{"compound": "Pa3Pt", "space_group": "Pnma", "method": "DFT (r2SCAN)", "unit-cell volume [Å³]": 371.4, "number of formula units Z": 4}
{"compound": "MoCu3RuNi3", "space_group": "Amm2", "method": "SevenNet-0 (machine-learned potential)", "conventional cell volume [Å³]": 393.2, "number of atoms in the cell": 32}
{"compound": "ScTaZr6", "space_group": "P-6m2", "method": "DFT (PBEsol)", "volume of the conventional unit cell (Z = 1) [Å³]": 174.4}
{"compound": "cuprite red copper oxide", "method": "DFT (r2SCAN)", "cell volume (6 atoms) [Å³]": 76.53}
{"compound": "Cd3SeTe2", "space_group": "P3m1", "method": "PET-MAD-S 1.6 (machine-learned potential)", "conventional cell volume (Z = 1) [Å³]": 198.4}
{"compound": "HfTi2C3", "space_group": "P-3m1", "method": "DFT (r2SCAN)", "unit cell volume [Å³]": 65.64, "number of formula units Z": 1}
{"compound": "TaW2Pb", "space_group": "Ama2", "method": "SevenNet-0 (machine-learned potential)", "remark": "doubtful: it relaxed to a cell whose proportions differ from the given one's by over 8%", "volume of the conventional unit cell [Å³]": 293.1, "number of formula units Z": 4}
{"compound": "cubic perovskite caesium calcium fluoride", "space_group": "Pm-3m", "method": "r2SCAN+rVV10", "unit cell volume [Å³]": 90.50, "number of formula units Z": 1}
{"compound": "PtAl5", "space_group": "P-3m1", "method": "OFR2", "volume of the conventional unit cell (Z = 1) [Å³]": 93.62, "volume per atom [Å³]": 15.60}
{"compound": "Ba2TiNbO6", "space_group": "Fm-3m", "method": "DFT (r2SCAN)", "unit-cell volume (Z = 4) [Å³]": 531.2}
{"compound": "Cd3HgSeTe3", "space_group": "R3m", "method": "DFT-LDA", "cell volume (hexagonal axes) [Å³]": 763.8, "number of atoms in the cell": 24}
{"compound": "Zr6HfAl", "space_group": "P-6m2", "method": "TM", "cell volume [Å³]": 175.2, "number of formula units Z": 1, "volume per atom [Å³]": 21.90}
{"compound": "indium metal (In)", "space_group": "Fm-3m", "method": "SCAN", "conventional cell volume (4 atoms) [Å³]": 102.7, "volume per atom [Å³]": 25.67}
{"compound": "barium indium oxide (Ba2In2O5)", "space_group": "C2/m", "method": "DFT (r2SCAN)", "cell volume V (18 atoms) [Å³]": 309.4, "volume per atom [Å³]": 17.19}
{"compound": "Ta8Al", "space_group": "I4/mmm", "method": "r2SCAN+SOC", "unit cell volume (18 atoms) [Å³]": 320.8}
{"compound": "InVF6", "space_group": "Fm-3m", "method": "PET-OMat-S (machine-learned potential)", "unit cell volume (32 atoms) [Å³]": 538.9, "volume per atom [Å³]": 16.84}
{"compound": "LaRh3In4", "space_group": "Im-3m", "method": "BEEF-vdW", "unit cell volume [Å³]": 338.8, "number of atoms in the cell": 16}
{"compound": "WMoSi4", "space_group": "C2/m", "method": "DFT (PBE)", "unit-cell volume [Å³]": 163.3, "number of atoms in the cell": 12, "volume per atom [Å³]": 13.61}
{"compound": "NaGaTe2", "space_group": "I-42d", "method": "PET-OMat-S (machine-learned potential)", "remark": "doubtful: it relaxed to a cell whose proportions differ from the given one's by over 8%", "unit cell volume [Å³]": 564.9, "number of atoms in the cell": 16}
{"compound": "LaYGa2", "space_group": "P4/mmm", "method": "rMS-RPBEl", "volume of the conventional unit cell (4 atoms) [Å³]": 99.31, "volume per atom [Å³]": 24.83}
{"compound": "cobalt metal (Co)", "space_group": "Fm-3m", "method": "DFT-LDA", "cell volume V [Å³]": 40.44, "number of atoms in the cell": 4, "volume per atom [Å³]": 10.11}
{"compound": "BiRh2O5", "space_group": "Pnma", "method": "DFT (r2SCAN)", "volume of the conventional unit cell (Z = 4) [Å³]": 367.7, "volume per atom [Å³]": 11.49}
{"compound": "Cd2SnGeN4", "space_group": "Pmn21", "method": "DFT (r2SCAN)", "unit cell volume [Å³]": 228.6, "number of atoms in the cell": 16}
{"compound": "AuCu5Sn6", "space_group": "R-3", "method": "DFT (r2SCAN)", "unit cell volume (hexagonal axes) [Å³]": 696.4, "number of atoms in the cell": 36}
{"compound": "Pd3Zn5", "space_group": "P4/mmm", "method": "DFT (r2SCAN)", "unit cell volume (8 atoms) [Å³]": 111.6}
{"compound": "NaInMoF6", "space_group": "P312", "method": "DFT (PBEsol)", "cell volume [Å³]": 157.5, "number of atoms in the cell": 9}
{"compound": "LiNbRhTl", "space_group": "F-43m", "method": "hybrid DFT (HSE06)", "volume of the unit cell [Å³]": 253.1, "number of formula units Z": 4}
{"compound": "VMo2Re", "space_group": "Fm-3m", "method": "DFT (r2SCAN)", "unit cell volume [Å³]": 236.8, "number of atoms in the cell": 16}
{"compound": "NbTi2SnS8", "space_group": "P3m1", "method": "rVV10", "cell volume V [Å³]": 252.0, "number of atoms in the cell": 12}
{"compound": "Mg3Mn18Sn7", "space_group": "R3", "method": "DFT (PBE)", "unit cell volume (hexagonal axes, Z = 3) [Å³]": 1316}
{"compound": "Gd(SH)S", "space_group": "P21/m", "method": "DFT (r2SCAN)", "cell volume [Å³]": 157.8, "number of atoms in the cell": 8}
{"compound": "Pr2Cr3Fe12Sn2", "space_group": "R-3m", "method": "DFT (PBE)", "unit cell volume (hexagonal axes, 57 atoms) [Å³]": 848.7}